[rVV10] VInSbF6 (space group P3), +2% biaxial strain in the (0001) plane, other dimensions held: lowest zone-center optical phonon frequency (negative if imaginary) = 74.87 cm⁻¹
[r2SCAN+rVV10] Ba4Bi2P (space group C2/m): average QTAIM atomic volume of Ba = 31.7 Å^3, average QTAIM atomic volume of Bi = 55.9 Å^3, average QTAIM atomic volume of P = 41.8 Å^3
[r2SCAN with HSE06 band edges] NiSi/Si(110), with segregated O (remark: this method failed its lab check): n-SBH = 0.49 eV, p-SBH = 0.63 eV
[HSE] C24H24BN (space group I-42m): calculated Eg (direct) = 4.86 eV, calculated Eg (with SOC) = 4.80 eV
[PBEsol+D3(BJ)] Mg2SeTe (space group P3m1), (11-20) surface, 13.2 Å film: surface ionisation energy = 5.82 eV
[r²SCAN] MgCuAgGa (space group F-43m): L* = 82, CIELAB a* = -4, b* coordinate in CIELAB colour space = -5, metric chroma C*ab = 6
[r²SCAN] AcScIrO6 (space group P312): ΔEf = -2.46 eV/atom
[r2SCAN with HSE06 band edges] B1 MgSe, Mg-site Sc, in the growth that favours it most (remark: further charges may be stable): ΔHf (EF = E_VBM + Eg/2) = -0.75 eV